Calculated properties

Zn(NH3)2Se4 (space group P21) by HSE06+SOC → Seebeck coefficient S (undoped, DOS scattering, 900 K) -976 μV/K
KCu3Se2 (space group C2/m) by HSE06+SOC → Seebeck coefficient S (undoped, DOS scattering, 600 K) -826 μV/K, Seebeck coefficient S (undoped, DOS scattering, 900 K) -552 μV/K
PbS (space group Pm-3m) by r2SCAN+SOC (remark: The undoped crystal's own electrons and holes change the coefficient by 10 μV/K or more up to 10²¹ per cm³ at 300 K, up to 10²¹ at 600 K and up to 10²¹ at 900 K, and the second set's often at heavier doping and lower temperature too. Those values hang on the overlap, and on giving electrons and holes the same relaxation time. r2SCAN can close a real gap. HSE06 gives these bands no gap) → Seebeck coefficient S (undoped, DOS scattering, 300 K) -12 μV/K, Seebeck coefficient S (undoped, DOS scattering, 600 K) -69 μV/K, Seebeck coefficient S (undoped, DOS scattering, 900 K) -76 μV/K
LiMg2Tl (space group Fm-3m) by HSE06+SOC → Seebeck coefficient S (undoped, DOS scattering, 300 K) 0 μV/K, Seebeck coefficient S (undoped, DOS scattering, 600 K) 4 μV/K, Seebeck coefficient S (undoped, DOS scattering, 900 K) 9 μV/K
Y2CrN4 (space group P21/m) by r2SCAN+SOC → Seebeck coefficient S (undoped, DOS scattering, 900 K) -166 μV/K
BaSr2AsN (space group P4/mmm) by r2SCAN+SOC (remark: The undoped crystal's own electrons and holes change the coefficient by 10 μV/K or more up to 10¹⁹ per cm³ at 300 K, up to 10²⁰ at 600 K and up to 10²⁰ at 900 K, and the second set's often at heavier doping and lower temperature too. Those values, of which some even have their sign reversed, hang on the gap, and on giving electrons and holes the same relaxation time. r2SCAN usually makes a gap too narrow. HSE06 gives these bands a gap of 0.50 eV) → Seebeck coefficient S (undoped, DOS scattering, 300 K) -125 μV/K, Seebeck coefficient S (undoped, DOS scattering, 600 K) -95 μV/K, Seebeck coefficient S (undoped, DOS scattering, 900 K) -89 μV/K
DyPdSb (space group P63mc) by HSE06 → Seebeck coefficient S (undoped, DOS scattering, 300 K) 97 μV/K, Seebeck coefficient S (undoped, DOS scattering, 600 K) 64 μV/K, Seebeck coefficient S (undoped, DOS scattering, 900 K) 50 μV/K
BaAu2SnS4 (space group C2221) by HSE06+SOC → Seebeck coefficient S (undoped, DOS scattering, 900 K) -160 μV/K
Cs2Te2 (space group Pbam) by HSE06+SOC → Seebeck coefficient S (undoped, DOS scattering, 900 K) 252 μV/K
Ag5BiSe4 (space group Immm) by HSE06+SOC → Seebeck coefficient S (undoped, DOS scattering, 300 K) -353 μV/K, Seebeck coefficient S (undoped, DOS scattering, 600 K) -228 μV/K, Seebeck coefficient S (undoped, DOS scattering, 900 K) -148 μV/K
Re4Si7 (space group Cm) by r2SCAN+SOC (remark: The undoped crystal's own electrons and holes change the coefficient by 10 μV/K or more up to 10¹⁹ per cm³ at 300 K, up to 10²⁰ at 600 K and up to 10²⁰ at 900 K, and the second set's often at heavier doping and lower temperature too. Those values, of which some even have their sign reversed, hang on the overlap, and on giving electrons and holes the same relaxation time. HSE06 gives these bands a gap of 0.25 eV) → Seebeck coefficient S (undoped, DOS scattering, 300 K) 16 μV/K, Seebeck coefficient S (undoped, DOS scattering, 600 K) 17 μV/K, Seebeck coefficient S (undoped, DOS scattering, 900 K) 25 μV/K
CaIn2As2 (space group R-3m) by HSE06+SOC → Seebeck coefficient S (undoped, DOS scattering, 300 K) -700 μV/K, Seebeck coefficient S (undoped, DOS scattering, 600 K) -346 μV/K, Seebeck coefficient S (undoped, DOS scattering, 900 K) -200 μV/K
Ga2SiTe (space group I-42d) by HSE06+SOC → Seebeck coefficient S (undoped, DOS scattering, 900 K) 416 μV/K
Cu3P (space group P63cm) by r2SCAN+SOC (remark: The undoped crystal's own electrons and holes change the coefficient by 10 μV/K or more up to 10²¹ per cm³ at 300 K, up to 10²¹ at 600 K and up to 10²¹ at 900 K, and the second set's often at heavier doping and lower temperature too. Those values hang on the overlap, and on giving electrons and holes the same relaxation time. r2SCAN can close a real gap) → Seebeck coefficient S (undoped, DOS scattering, 300 K) 0 μV/K, Seebeck coefficient S (undoped, DOS scattering, 600 K) 14 μV/K, Seebeck coefficient S (undoped, DOS scattering, 900 K) 18 μV/K
YRh3Si2 (space group P6/mmm) by r2SCAN+SOC (remark: The undoped crystal's own electrons and holes change the coefficient by 10 μV/K or more up to 10²¹ per cm³ at 300 K, up to 10²¹ at 600 K and up to 10²¹ at 900 K, and the second set's often at heavier doping and lower temperature too. Those values, of which some even have their sign reversed, hang on the overlap, and on giving electrons and holes the same relaxation time. HSE06 gives these bands no gap) → Seebeck coefficient S (undoped, DOS scattering, 300 K) -2 μV/K, Seebeck coefficient S (undoped, DOS scattering, 600 K) -3 μV/K, Seebeck coefficient S (undoped, DOS scattering, 900 K) -8 μV/K
Na2AuAs (space group Cmcm) by r2SCAN+SOC (remark: The undoped crystal's own electrons and holes change the coefficient by 10 μV/K or more up to 10¹⁹ per cm³ at 600 K and up to 10¹⁹ at 900 K, and the second set's often at heavier doping and lower temperature too. Those values, of which some even have their sign reversed, hang on the gap, and on giving electrons and holes the same relaxation time. r2SCAN usually makes a gap too narrow. HSE06 gives these bands a gap of 0.69 eV) → Seebeck coefficient S (undoped, DOS scattering, 300 K) -675 μV/K, Seebeck coefficient S (undoped, DOS scattering, 600 K) -363 μV/K, Seebeck coefficient S (undoped, DOS scattering, 900 K) -260 μV/K
Nd4O4Se3 (space group Amm2) by r2SCAN+SOC → Seebeck coefficient S (undoped, DOS scattering, 900 K) -780 μV/K
AgCd2GaO4 (space group I-42m) by HSE06+SOC → Seebeck coefficient S (undoped, DOS scattering, 600 K) -819 μV/K, Seebeck coefficient S (undoped, DOS scattering, 900 K) -525 μV/K
HgGeSe (space group P3m1) by HSE06+SOC → Seebeck coefficient S (undoped, DOS scattering, 300 K) -76 μV/K, Seebeck coefficient S (undoped, DOS scattering, 600 K) -57 μV/K, Seebeck coefficient S (undoped, DOS scattering, 900 K) -50 μV/K